Calculated properties

Compound & Space group & Theory & Remark & Result \\
\hline
trigonal Cr₂NbMoN₄ & No. 156 & rSCAN & - & unit-cell volume (Z = 1) 73.78 Å³ \\
InAl & R-3m & PET-OMat-S (machine-learned potential) & doubtful: it relaxed to a cell whose proportions differ from the given one's by over 8% & unit cell volume (hexagonal axes) 132.8 Å³; number of formula units Z 3; volume per atom 22.13 Å³ \\
TaRe & Pm-3m & r2SCAN+rVV10 & - & conventional cell volume (2 atoms) 32.12 Å³ \\
trigonal ordered Ga₀.₅Al₀.₅As & No. 156 & DFT (LDA) & - & unit cell volume (4 atoms) 89.08 Å³ \\